| crystal | space group | theory | result |
|---|---|---|---|
| vanadium dioxyfluoride | Cmm2 | r²SCAN+U | volume of the unit cell (Z = 4) 225.1 Å³ |
| Zr2Al3C4 | P63/mmc | PET-MAD-S 1.6 (machine-learned potential) | volume of the conventional unit cell (18 atoms) 216.7 Å³ |
| Sr2Ca2Zn2BiAs3 | Cm | HISS | conventional cell volume 532.0 Å³; number of atoms in the cell 20 |
| calcium metatantalate | C2/m | HSE06 | unit cell volume 249.5 Å³; number of atoms in the cell 18 |